First-principles data

- platinum aluminum germanide Pt6AlGe [I-42m]: DFT (r2SCAN) formation energy relative to the convex hull 10 meV/atom, cohesive energy of the solid 5.72 eV atom⁻¹, N(E_F) 0.52 per eV per atom, Sommerfeld constant without mass enhancement 9.76 mJ/(mol K²), calculated density 17.55 g/cm3, SOC-corrected formation energy -0.487 eV atom⁻¹
- Sr2Mg3Zn [R-3m]: DFT (r2SCAN) formation energy relative to the convex hull 41 meV/atom, cohesive energy of the solid 1.80 eV atom⁻¹, N(E_F) 0.75 per eV per atom, Sommerfeld constant without mass enhancement 10.62 mJ/(mol K²), calculated density 3.00 g/cm3
- iridium bismuth antimonide IrBiSb [P21/c]: DFT (r2SCAN) formation energy relative to the convex hull 73 meV/atom, cohesive energy of the solid 4.17 eV atom⁻¹, N(E_F) 0.14 per eV per atom, Sommerfeld constant without mass enhancement 0.99 mJ/(mol K²), calculated density 12.02 g/cm3, SOC-corrected formation energy -0.144 eV atom⁻¹
- La2Ru2Ge2B [C2/m]: DFT (r2SCAN) formation energy relative to the convex hull 0.0 meV/atom, cohesive energy of the solid 5.69 eV atom⁻¹, N(E_F) 0.44 per eV per atom, Sommerfeld constant without mass enhancement 7.28 mJ/(mol K²), calculated density 7.50 g/cm3
- Sr2MgCu4Zn3 intermetallic [P-4m2]: DFT (r2SCAN) formation energy relative to the convex hull 77 meV/atom, cohesive energy of the solid 2.63 eV atom⁻¹, N(E_F) 0.45 per eV per atom, Sommerfeld constant without mass enhancement 10.6 mJ/(mol K²), calculated density 5.54 g/cm3
- lutetium zirconium nickel arsenide Lu5Zr3Ni16As12 [P-62m]: DFT (r2SCAN) formation energy relative to the convex hull 0.0 meV/atom, cohesive energy of the solid 4.95 eV atom⁻¹, N(E_F) 0.49 per eV per atom, Sommerfeld constant without mass enhancement 41.4 mJ/(mol K²), calculated density 9.29 g/cm3
- WCrB2 [I41md]: DFT (r2SCAN) formation energy relative to the convex hull 4 meV/atom, cohesive energy of the solid 6.36 eV atom⁻¹, N(E_F) 0.46 per eV per atom, Sommerfeld constant without mass enhancement 4.32 mJ/(mol K²), calculated density 11.32 g/cm3, SOC-corrected formation energy -0.389 eV atom⁻¹
- La2GaSn2 intermetallic [C2/m]: DFT (r2SCAN) formation energy relative to the convex hull 28 meV/atom, cohesive energy of the solid 4.27 eV atom⁻¹, N(E_F) 0.17 per eV per atom, Sommerfeld constant without mass enhancement 2.00 mJ/(mol K²), calculated density 6.61 g/cm3, SOC-corrected formation energy -0.829 eV atom⁻¹
- CaAgGa [Imm2]: DFT (r2SCAN) formation energy relative to the convex hull 0.0 meV/atom, cohesive energy of the solid 3.06 eV atom⁻¹, N(E_F) 0.41 per eV per atom, Sommerfeld constant without mass enhancement 2.88 mJ/(mol K²), calculated density 5.52 g/cm3
- CoNiCu [P4/nmm]: DFT (r2SCAN) formation energy relative to the convex hull 36 meV/atom, cohesive energy of the solid 4.41 eV atom⁻¹, N(E_F) 0.65 per eV per atom, Sommerfeld constant without mass enhancement 4.59 mJ/(mol K²), calculated density 9.23 g/cm3
- LaRu2PdGa4 [R-3m]: DFT (r2SCAN) formation energy relative to the convex hull 102 meV/atom, cohesive energy of the solid 4.50 eV atom⁻¹, N(E_F) 0.53 per eV per atom, Sommerfeld constant without mass enhancement 10.08 mJ/(mol K²), calculated density 8.61 g/cm3
- V2Pd5Pt4 intermetallic [P2/m]: DFT (r2SCAN) formation energy relative to the convex hull 79 meV/atom, cohesive energy of the solid 5.05 eV atom⁻¹, N(E_F) 0.86 per eV per atom, Sommerfeld constant without mass enhancement 22.2 mJ/(mol K²), calculated density 14.19 g/cm3, SOC-corrected formation energy -0.261 eV atom⁻¹
- ScTiCr4 [I-4m2]: DFT (r2SCAN) formation energy relative to the convex hull 207 meV/atom, cohesive energy of the solid 3.57 eV atom⁻¹, N(E_F) 0.96 per eV per atom, Sommerfeld constant without mass enhancement 13.50 mJ/(mol K²), calculated density 5.35 g/cm3
- Ti3FeCo4 intermetallic [P4/mmm]: DFT (r2SCAN) formation energy relative to the convex hull 9 meV/atom, cohesive energy of the solid 5.05 eV atom⁻¹, N(E_F) 0.46 per eV per atom, Sommerfeld constant without mass enhancement 8.56 mJ/(mol K²), calculated density 7.02 g/cm3
- PdPtAu6 intermetallic [P4/mmm]: DFT (r2SCAN) formation energy relative to the convex hull 23 meV/atom, cohesive energy of the solid 3.82 eV atom⁻¹, N(E_F) 0.37 per eV per atom, Sommerfeld constant without mass enhancement 6.88 mJ/(mol K²), calculated density 18.26 g/cm3, SOC-corrected formation energy -0.031 eV atom⁻¹
- CaMn2Al10 [Cmcm]: DFT (r2SCAN) formation energy relative to the convex hull 0.0 meV/atom, cohesive energy of the solid 3.65 eV atom⁻¹, N(E_F) 0.39 per eV per atom, Sommerfeld constant without mass enhancement 12.1 mJ/(mol K²), calculated density 3.27 g/cm3
- ruthenium hafnium antimonide Ru2HfSb [P4/mmm]: DFT (r2SCAN) formation energy relative to the convex hull 105 meV/atom, cohesive energy of the solid 5.86 eV atom⁻¹, N(E_F) 0.36 per eV per atom, Sommerfeld constant without mass enhancement 3.36 mJ/(mol K²), calculated density 12.55 g/cm3, SOC-corrected formation energy -0.481 eV atom⁻¹
- Zn2Ga5Al2 intermetallic [Ima2]: DFT (r2SCAN) formation energy relative to the convex hull 99 meV/atom, cohesive energy of the solid 2.60 eV atom⁻¹, N(E_F) 0.32 per eV per atom, Sommerfeld constant without mass enhancement 6.75 mJ/(mol K²), calculated density 5.61 g/cm3
- ZrTa2Rh intermetallic [P4mm]: DFT (r2SCAN) formation energy relative to the convex hull 107 meV/atom, cohesive energy of the solid 7.09 eV atom⁻¹, N(E_F) 0.56 per eV per atom, Sommerfeld constant without mass enhancement 5.24 mJ/(mol K²), calculated density 12.95 g/cm3, SOC-corrected formation energy -0.337 eV atom⁻¹
- HfZr8 intermetallic [P6/mmm]: DFT (r2SCAN) formation energy relative to the convex hull 0.0 meV/atom, cohesive energy of the solid 5.77 eV atom⁻¹, N(E_F) 0.78 per eV per atom, Sommerfeld constant without mass enhancement 16.56 mJ/(mol K²), calculated density 7.29 g/cm3, SOC-corrected formation energy -0.010 eV atom⁻¹
- CrRuGa intermetallic [I4mm]: DFT (r2SCAN) formation energy relative to the convex hull 72 meV/atom, cohesive energy of the solid 4.37 eV atom⁻¹, N(E_F) 0.58 per eV per atom, Sommerfeld constant without mass enhancement 4.14 mJ/(mol K²), calculated density 9.09 g/cm3
- NiAg2Zn5 [I4/mmm]: DFT (r2SCAN) formation energy relative to the convex hull 47 meV/atom, cohesive energy of the solid 2.30 eV atom⁻¹, N(E_F) 0.29 per eV per atom, Sommerfeld constant without mass enhancement 5.52 mJ/(mol K²), calculated density 8.86 g/cm3
- Mg14HfZn intermetallic [Amm2]: DFT (r2SCAN) formation energy relative to the convex hull 66 meV/atom, cohesive energy of the solid 1.95 eV atom⁻¹, N(E_F) 0.40 per eV per atom, Sommerfeld constant without mass enhancement 15.2 mJ/(mol K²), calculated density 2.80 g/cm3, SOC-corrected formation energy 0.035 eV atom⁻¹
- TiPd2Al3 [P4/mmm]: DFT (r2SCAN) formation energy relative to the convex hull 29 meV/atom, cohesive energy of the solid 4.69 eV atom⁻¹, N(E_F) 0.38 per eV per atom, Sommerfeld constant without mass enhancement 5.46 mJ/(mol K²), calculated density 6.36 g/cm3